First-principles data

Task: estimate the optB88-vdW result for Au3Cu2 (C2/m) (remark: doubtful: it includes the strain energy of another functional's geometry).
Answer: energy of formation -0.03 eV/atom

Task: estimate the r2SCAN result for GeSi2O2 (P42/mcm).
Answer: energy of formation -1.51 eV/atom

Q: What does PET-OMAD-S (machine-learned potential) give for CsZnInBr5Cl (#1)?
A: The energy of formation is -1.21 eV/atom.

Task: estimate the r2SCAN+rVV10 result for LaInS2 (lanthanum indium sulfide) (#194).
Answer: energy of formation -1.61 eV/atom

Task: estimate the RPA@PBEsol result for VMoPtNi intermetallic (#47) (remark: doubtful: it includes the strain energy of another functional's geometry).
Answer: energy of formation -0.30 eV/atom

Task: estimate the r2SCAN result for γ-lithium iodate.
Answer: energy of formation -1.00 eV/atom
Experiment gives LiIO3 (P63) a formation enthalpy of -120.31 kcal/mol (298 K).

Task: estimate the TM result for Hg3Zn2CdSe3Te3 (Cm) (remark: doubtful: it includes the strain energy of another functional's geometry).
Answer: energy of formation -0.25 eV/atom

Task: estimate the r2SCAN result for ordered Cs2PtSTe0.5Se0.5 (#8).
Answer: energy of formation -1.05 eV/atom

Q: What does PBEsol give for CdCuAs (cadmium copper arsenide) (#109)?
A: The energy of formation is 0.13 eV/atom.

Q: What does r2SCAN give for ZnMoN2 (zinc molybdenum nitride) (#194)?
A: The energy of formation is -0.42 eV/atom.

Q: What does r2SCAN give for Ag2Zn4Al5 intermetallic (#55)?
A: The energy of formation is 0.07 eV/atom.

Q: What does rVV10 give for C10H6In2F4N4 (C2/m)?
A: The energy of formation is -0.31 eV/atom.

Q: What does r2SCAN give for Sc8RhZn2 intermetallic (#12)?
A: The energy of formation is -0.33 eV/atom.

Task: estimate the r2SCAN+rVV10 result for Rb2TlAlCl6 (rubidium thallium aluminum chloride) (#14).
Answer: energy of formation -1.93 eV/atom

Q: What does r2SCAN give for CuMnCrO4 (Imma)?
A: The energy of formation is -1.87 eV/atom.

Q: What does PBEsol give for Ba2TiSnO6 (Fm-3m)?
A: The energy of formation is -2.77 eV/atom.